Within PBEsol, ordered In$_{0.25}$Ga$_{0.75}$N (space group R3m) (+0.75% shear deformation between [1$\bar{1}$00] and [11$\bar{2}$0]) is found to have a lowest q = 0 optical phonon frequency ν$_{opt}$ (minus sign if imaginary) of 73.77 cm⁻¹.
Sr$_{3}$LaAgMn$_{2}$O$_{9}$ (space group P3) was studied in r2SCAN+U (remark: the magnetic order is undecided), where its net magnetic moment μ equals 0.00 μ_B/atom.
Within r2SCAN, Ca$_{12}$MgAg$_{6}$ (space group Im$\bar{3}$) is found to have a V/N of 31.8 A^3/atom.
zincblende InAs (r2SCAN+rVV10 optimized structure) was studied in HSE06 with spin-orbit coupling, where its calculated lowest direct bandgap equals 0.30 eV. Experiment gives InAs (F-43m) a band gap of 0.35 eV (zincblende, 300 K).
Zr$_{2}$Pd$_{2}$Zn (space group P4/mbm) was studied in r2SCAN, where its plasma frequency equals 3.67 eV, its root mean square (RMS) electron velocity on the Fermi surface equals 3.59 ×10⁵ m/s, its resistivity–mean free path product (ρλ) equals 14.5 ×10⁻¹⁶ Ω m², its smallest principal plasma frequency equals 3.16 eV, its largest principal value of ω$_{p}$ equals 4.52 eV and its resistivity × MFP along the best axis equals 11.0 ×10⁻¹⁶ Ω m².
Within r2SCAN+U, BaLaCr$_{2}$O$_{8}$ (space group C2) is found to have a net magnetic moment μ of 0.08 μ_B/atom.
Within r2SCAN, La$_{2}$Sc$_{2}$O (space group P4/mmm) is found to have a spectral reflectance R(λ) at 450 nm of 54 %, a spectral reflectance R(λ) at 550 nm of 54 %, a spectral reflectance R(λ) at 633 nm of 59 % and a spectral reflectance R(λ) at 650 nm of 59 %.
Within r2SCAN, Zr3TiSn2 (space group Ibam) is found to have a formation energy per atom of -0.53 eV per atom.
Cs$_{2}$HgPuBr$_{6}$ (space group Pmmn) was studied in r2SCAN+U, where its energy above the convex hull equals 129 meV per atom and its density equals 4.20 g/cm^3.
Within N12, AuInSn$_{2}$ (space group P4/mmm) (remark: without LO-TO splitting) is found to have an ω$_{max}$(Γ) of 107 cm⁻¹.
Within r2SCAN+rVV10, SrLaBi (space group P4/nmm) is found to have a first-neighbor distance r(La–La) of 3.41 Å and a d$_{NN}$(Sr–Bi) of 3.47 Å.
Within HSE06, TmScO$_{2}$Te (space group P2$_{1}$/m) (remark: 4f levels left out) is found to have a calculated electronic band gap of 2.11 eV.